Calculated properties

[DFT (PBEsol)] Ti2Al3N [P63/mmc]: magnetic moment = 0.00 μB per formula unit
[DFT (PBE)] Zr5Ir6Ge6 [Im-3m, cubic]: magnetic moment = 0.00 μB per formula unit
[DFT (r2SCAN)] RhBe [Pm-3m]: total magnetic moment = 0.00 μB per formula unit
[r²SCAN+rVV10] HfReSe3Te [P3m1] (remark: another spin order may be lower): magnetic moment = 1.74 μB/formula unit
[optB86b-vdW] K2(NH3)H2 [Cm, monoclinic]: net moment per formula unit = 0.00 μB
[r²SCAN+U] HgMnV2O6 [I41/amd, tetragonal]: total magnetic moment per formula unit = 0.00 μB
[DFT (PBEsol)] Ce3GaN [Pm-3m, cubic]: total magnetic moment = 1.73 μB per formula unit
[DFT (PBEsol)] SrAu2In2 [Pnma, orthorhombic]: total spin moment = 0.00 μB/formula unit
[r²SCAN+rVV10] Sb2Se2S [Pnma, orthorhombic]: total magnetic moment = 0.00 μB per formula unit
[hybrid DFT (HSE06)] CaZn2O3 [Pmn21, orthorhombic]: magnetic moment = 0.00 μB/formula unit
[DFT (r2SCAN)] Cs2LaF5 [I-4m2, tetragonal]: net moment per formula unit = 0.00 μB
[DFT (r2SCAN)] CoNi3 [Cmmm, orthorhombic]: net moment per formula unit = 4.06 μB
[DFT (r2SCAN)] NaGe6As6 [C2/m]: total magnetic moment = 0.00 μB/formula unit
[PBEsol+U+SOC] Pr2CoCrO6 [R-3] (remark: another spin order may be lower): total spin moment = 6.84 μB/formula unit
[HISS] MnAuO3 [P21/m] (remark: not the ground state): total spin moment = 4.0 μB/formula unit
[DFT (r2SCAN)] RbGeI3 [R3c, rhombohedral]: magnetic moment per formula unit = 0.00 μB